DFT results

Formula  Functional  Work of adhesion W_adh for rigid separation [J/m²]  Interlayer distance [Å]  Contact work function [eV]  Vacuum level shift on adding the 2D layer [eV]
SnO monolayer on a Sn(100) electrode  r2SCAN+rVV10  0.364  3.168  4.169  -0.223
MoTe2 monolayer on a PtTe2 electrode  r2SCAN+rVV10  0.279  3.71  4.39  -0.102
WSe2 monolayer on an Au(110) electrode  r2SCAN+rVV10  0.740  2.61  4.99  -0.833
MoSSe monolayer (S side down) on an IrO2(110) electrode  r2SCAN+rVV10  0.449  2.294  6.061  -1.200
ZrSe3 monolayer on a TiTe2 electrode  r2SCAN+rVV10  0.273  3.59  5.02  -0.0360
SnSe2 monolayer on a ZrTe2 electrode  r2SCAN+rVV10  0.236  3.52  5.03  0.249